Computed values

film of cubic CdSe (110) on zinc-blende ZnTe (110) / HSE (remark: this method missed its lab check) / barrier height for electrons going from ZnTe to CdSe -1.54 eV [experiment: the interface of ZnTe with CdSe: conduction band offset = 1.35 eV (ZnTe's edge is the higher, film)]
film of cubic InP (110) on zinc-blende AlSb (110) / r²SCAN+rVV10 (remark: this method missed its lab check) / barrier height for electrons going from AlSb to InP -0.91 eV
film of orthorhombic ZnGeN$_2$ (100) on hexagonal GaN (10$\bar{1}$0) / r²SCAN+rVV10 (remark: this method missed its lab check) / barrier height for electrons going from GaN to ZnGeN$_2$ -0.04 eV
P-4m2 InGaAs2(100) [zincblende (110)] on R3m GeTe(11-20) / r²SCAN+rVV10 with HSE06 band edges / barrier height for electrons going from GeTe to InGaAs$_2$ -0.75 eV
Pnma LaAsTe(001) on Cmce Ba5Sb4(001) / r²SCAN+rVV10 with HSE06 band edges / barrier height for electrons going from Ba$_5$Sb$_4$ to LaAsTe -0.493 eV
film of cubic AlP (110) on tetragonal CuGaS$_2$ (110) / r²SCAN+rVV10 with dielectric-dependent hybrid r²SCAN band edges (remark: this method missed its lab check) / barrier height for electrons going from CuGaS$_2$ to AlP 0.01 eV